DFT results

formula  space group  case  functional  surface energy σ [J m-2]
orthorhombic BaLaAgSe2S  Cmcm  (0 0 1)-oriented surface, terminated by a half-occupied layer of BaAgS, with Se beneath  r2SCAN+rVV10  0.77
MoSb2S  P-1  (101) surface  r²SCAN  0.42
monoclinic CuSi2Sb3  Cc  (1 0 0)-oriented surface  r²SCAN  0.66
γ-CuI  F-43m  (110) surface, 10.5 Å film  PBEsol  0.16
tetragonal Ag2HgGeS4  I-4  (1 1 0)-oriented surface  r2SCAN+rVV10  0.48
hexagonal Zr3NiCu2Al3  P-62m  (10-10)-oriented surface, 22.5 Å thick film  SevenNet-l3i5 (machine-learned potential)  1.71
tetragonal In3GaTe4  I-42m  (3 2 1)-oriented surface  r²SCAN  0.21
Sr5Bi3  P63/mcm  (10-11) surface, ending in half a plane of Sr over Bi  r2SCAN+rVV10  0.69